Calculated properties

According to r2SCAN, monoclinic Ti4Rb5O6F9 in C2/m has an electron self-trapping energy of 0.84 eV, a depth of the self-trapped electron's level of 1.99 eV and a self-trapping energy of an electron on a metal or metalloid of 0.84 eV.